DFT results

We ran PBEsol on ordered Ba0.5Sr0.5TiO3 (Amm2, #38) and found that its cell volume V is 244.8 Å³ and its number of atoms in the cell is 20.

When ZrTaNi4Si4 (Cmmm, #65) is calculated with HISS, the cell volume V is 257.2 Å³ and the number of formula units Z is 2.

We ran r2SCAN+rVV10 on Sc4Bi3Te (Cmmm, #65) and found that its cell volume V (Z = 2) is 421.8 Å³.

When HfZr2O6 (Immm) is calculated with r2SCAN, the cell volume V is 196.5 Å³ and the number of formula units Z is 2.

When Mg2PtAl (P6_3/mmc, #194) is calculated with r2SCAN, the cell volume V is 141.5 Å³, the number of atoms in the cell is 8 and the volume per atom is 17.69 Å³.

When NaTlSb2Se4 (C2/m, #12) is calculated with PBE+D3, the cell volume V is 440.0 Å³, the number of atoms in the cell is 16 and the volume per atom is 27.50 Å³.

We ran PBEsol on Ba3HfSnO7 (I4mm, #107) and found that its cell volume V is 369.0 Å³ and its number of atoms in the cell is 24.

We ran PBE+D3(BJ) on Ga2TeSe (Cm) and found that its cell volume V (24 atoms) is 653.3 Å³ and its volume per atom is 27.22 Å³.

When Ag3SI (R3) is calculated with PET-MAD-S 1.6 (machine-learned potential), the cell volume V (hexagonal axes, 15 atoms) is 359.3 Å³.

When MgMnTc2O6 (R3, #146) is calculated with r2SCAN+U, the cell volume V (hexagonal axes, Z = 3) is 330.3 Å³.

When Pb4Ta2O9 (P6_3/m, #176) is calculated with PBEsol, the cell volume V (Z = 2) is 480.3 Å³.

We ran PBE on ordered Ba0.5Sr0.5HfO3 (Fm-3m, #225) and found that its cell volume V is 582.4 Å³ and its number of atoms in the cell is 40.

We ran r2SCAN on Y4Pd3Pt (Pm, #6) and found that its cell volume V is 177.6 Å³ and its number of atoms in the cell is 8.

We ran AM05 on ordered PbS0.8Se0.2 (I4/mmm, #139) and found that its cell volume V is 527.8 Å³ and its number of atoms in the cell is 20.

When ordered Mo2Si0.5Ge0.5 (I422, #97) is calculated with r2SCAN, the cell volume V is 178.2 Å³ and the number of atoms in the cell is 12.

We ran r2SCAN+D3(BJ) on C4H12I4N2 (P-1, #2) and found that its cell volume V is 316.2 Å³ and its number of atoms in the cell is 22.

When ScInAlN3 (Imm2, #44) is calculated with PBEsol, the cell volume V (Z = 2) is 128.9 Å³.

We ran LDA on In5GaP3As3 (Cm, #8) and found that its cell volume V is 607.2 Å³ and its number of formula units Z is 2.

We ran PET-OMat-S (machine-learned potential) on B82 Ni2In and found that its cell volume V (6 atoms) is 84.05 Å³ and its volume per atom is 14.01 Å³.

When CaAuLi3 (I4mm, #107) is calculated with PBEsol (remark: doubtful: two programs disagree under PBEsol), the cell volume V (10 atoms) is 221.3 Å³ and the volume per atom is 22.13 Å³.

We ran r2SCAN+rVV10 on NaTl4I5 (Immm) and found that its cell volume V (20 atoms) is 804.4 Å³.

We ran vdW-DF-cx on Ba2AlTaO6 (Fm-3m, #225) and found that its cell volume V (Z = 4) is 506.9 Å³.

When LiCuGa2Se3S (Cm) is calculated with r2SCAN, the cell volume V (16 atoms) is 342.9 Å³ and the volume per atom is 21.43 Å³.

When Nb2W5Mo5 (C2/m, #12) is calculated with r2SCAN, the cell volume V is 385.7 Å³, the number of formula units Z is 2 and the volume per atom is 16.07 Å³.